Simulation summary

We ran r2SCAN meta-GGA on GeLa6Zn5 (Cmmm) and found that its principal component of the electric field gradient at the germanium site is -1.39 ×10²¹ V/m², its (V_xx − V_yy)/V_zz at the Ge site is 0.09, its magnitude of the Ge quadrupole coupling constant is 6.59 MHz and its frequency of the uppermost Ge NQR line is 1.10 MHz.

We ran r2SCAN meta-GGA on LiGaSeS (Cc) and found that its bulk modulus B is 44 GPa.

When InMnO8P2 (C2/m) is calculated with r²SCAN+U, the magnetic moment per atom is 0.00 μB/atom.

We ran r2SCAN meta-GGA on MgTiZr3 (C2/m) (remark: metallic, and in good metals electrons carry most of the heat) and found that its bulk-to-shear modulus ratio is 2.09, its longitudinal elastic wave velocity (v_l) is 5.03 km s⁻¹, its v_t is 2.72 km s⁻¹, its Debye velocity is 3.04 km s⁻¹, its T_D is 323 K and its amorphous limit of the lattice thermal conductivity is 0.74 W/m·K.

We ran r2SCAN meta-GGA on Tb3Co2Ge3 (Cmcm) and found that its cell volume per atom is 19.2 Å³ per atom.

When Cl6HgRbRh (P312) is calculated with r²SCAN+rVV10, the calculated minimum direct band gap is 2.29 eV and the calculated electronic band gap E_g with SOC included is 2.25 eV.

When CuInMo2O8 (C2/c) is calculated with r²SCAN with spin–orbit coupling (remark: The undoped crystal's own electrons and holes change the coefficient by 10 μV/K or more up to 10¹⁹ per cm³ at 600 K and up to 10²⁰ at 900 K, and the second set's often at heavier doping and lower temperature too. Those values, of which some even have their sign reversed, hang on the gap, and on giving electrons and holes the same relaxation time. r2SCAN usually makes a gap too narrow. HSE06 gives these bands a gap of 1.18 eV), the σ_3/τ (undoped, 300 K) is 0.00012 ×10¹⁸ per Ω m s, the σ_3/τ (undoped, 600 K) is 0.052 ×10¹⁸ per Ω m s and the σ_3/τ (undoped, 900 K) is 0.46 ×10¹⁸ per Ω m s.

When amorphous 59.7HfO2-35.6SiO2-4.7Sc2O3 (mol%) is calculated with r²SCAN with HSE06's shift (remark: a learned potential made the glass), the calculated Tauc optical gap is 5.763 eV and the refractive index n at λ = 633 nm is 1.907.

We ran r²SCAN+rVV10 on CaLa2Se4 (P2/m) (at 300 K) and found that its third-order force as a percentage of the second-order force for classical thermal displacements is 19, its four-phonon percentage of the total scattering rate of heat-carrying phonons is 7 and its percentage contribution of tunneling to thermal conductivity is 3.

When O4SnTi (Cm) is calculated with r2SCAN meta-GGA, the square root of the a-axis mean-square displacement of Ti at 298 K is 0.066 angstrom, the root-mean-square displacement of titanium atoms along b at 298 K is 0.072 angstrom, the root mean square atomic displacement (Ti, ∥ c, 298 K) is 0.070 angstrom, the square root of the a-axis mean-square displacement of Sn at 298 K is 0.055 angstrom, the root-mean-square displacement of tin atoms along b at 298 K is 0.060 angstrom and the root mean square atomic displacement (Sn, ∥ c, 298 K) is 0.059 angstrom.

When trifluorophenylboronic acid (P21/c) is calculated with r²SCAN+rVV10, the average partial charge on carbon by Bader partitioning is 0.18 e, the average partial charge on hydrogen by Bader partitioning is 0.39 e, the average partial charge on boron by Bader partitioning is 2.31 e, the average partial charge on oxygen by Bader partitioning is -1.44 e and the average partial charge on fluorine by Bader partitioning is -0.69 e.

We ran r2SCAN meta-GGA on CaO4Sr3 (Pm-3m) and found that its wavenumber of the most intense infrared band is 263 cm^-1, its maximum IR mode intensity is 2264 km/mol, its sum of infrared (IR) band intensities is 5182 km/mol and its highest polar LO phonon frequency is 494 cm^-1.

We ran r2SCAN meta-GGA on CaGe2Ir3RuSi4Y5 (Cm) and found that its cell volume per atom is 19.4 Å³ per atom.

We ran r2SCAN meta-GGA on NiAgSn2 (P-3m1) and found that its principal component of the electric field gradient at the tin site is 9.33 ×10²¹ V/m² and its (V_xx − V_yy)/V_zz at the Sn site is 0.00.

When Ba5Bi2Ni (Pbam) is calculated with r²SCAN+rVV10 (remark: the magnetic order is undecided), the magnetic moment per atom is 0.10 μB/atom.

We ran r²SCAN+D3(BJ)-ATM+SOC on C2InSc4Sn (P-6m2) and found that its average DOS within approximately ±0.4 eV of the Fermi level is 0.360 states/eV per atom.

We ran r²SCAN+rVV10 on K2Te4TlV (I-42m) and found that its K 3p electron count per atom (filled states) is 6.0, its VBM-referenced center of mass of the occupied K 3p partial DOS is -13.87 eV, its Tl 6s electron count per atom (filled states) is 1.8, its VBM-referenced center of mass of the occupied Tl 6s partial DOS is -4.61 eV, its Tl 6p electron count per atom (filled states) is 1.3 and its V 3d electron count per atom (filled states) is 3.8.

We ran r²SCAN+U on CrF5Sr (P212121) and found that its Cr 3d electron count per atom (filled states) is 3.9, its VBM-referenced center of mass of the occupied Cr 3d partial DOS is -2.05 eV, its F 2p electron count per atom (filled states) is 5.7 and its VBM-referenced center of mass of the occupied F 2p partial DOS is -3.59 eV.

When potassium hexafluorobismuthate (Ia-3) is calculated with r2SCAN meta-GGA, the density-of-states mass of conduction electrons is 1.4 m₀, the conduction-band effective DOS at 300 K is 4.2e+19 per cm³, the CB1–CB2 separation is 0.36 eV, the m_h is 20 m₀, the hole DOS effective mass is 12 m₀ and the hole effective density of states (Nv) at 300 K is 9.9e+20 per cm³.

We ran r²SCAN with HSE06 band edges on the F_O defect in Hf2N2O (I4/mmm) and found that its (+1/0) donor level below the conduction band is 0.04 eV.

When GdMo16O44 (P1) is calculated with r²SCAN+U, the 44 component of the elastic stiffness tensor in Voigt notation is 20.6 GPa, the 55 component of the elastic stiffness tensor in Voigt notation is 23.3 GPa, the 66 component of the elastic stiffness tensor in Voigt notation is 32.8 GPa, the 14 component of the elastic stiffness tensor in Voigt notation is 3.6 GPa, the 15 component of the elastic stiffness tensor in Voigt notation is 2.0 GPa and the 16 component of the elastic stiffness tensor in Voigt notation is 2.4 GPa.

We ran r²SCAN and HSE06 on hexagonal perovskite Ba3DyO9Ru2 and found that its optical permittivity ε_opt is 5.59, its ε_ionic is 18.7, its index of refraction is 2.36, its birefringence Δn is 0.504, its R (below E_g) is 0.164 and its electronic part of the polarisability (α_el) is 31.6 Å³ per formula unit.

When CoGeMg2 (P63/mmc) is calculated with r2SCAN meta-GGA, the 11 component of the elastic stiffness tensor in Voigt notation is 205 GPa, the 12 component of the elastic stiffness tensor in Voigt notation is 84.0 GPa, the 13 component of the elastic stiffness tensor in Voigt notation is 39.0 GPa, the 33 component of the elastic stiffness tensor in Voigt notation is 94.5 GPa and the 44 component of the elastic stiffness tensor in Voigt notation is 69.6 GPa.

When HfSi8Ti2Zr (Pm) (biaxial ε_∥ = -1.6%, (100) plane) is calculated with LAK, the average DOS within approximately ±0.4 eV of the Fermi level is 0.257 states/eV per atom.